{"formula": "hexagonal WC", "sg": "P-6m2", "case": "+3% biaxial strain in the (0001) plane", "xc": "DFT (PBE)", "lowest optical phonon at the zone centre (negative if imaginary) [cm⁻¹]": 528.1}
{"formula": "CaCN2 (calcium cyanamide)", "sg": "R-3m", "case": "+1.5% biaxial strain in the (0001) plane", "xc": "DFT (r2SCAN)", "lowest optical phonon at the zone centre (negative if imaginary) [cm⁻¹]": 245.7}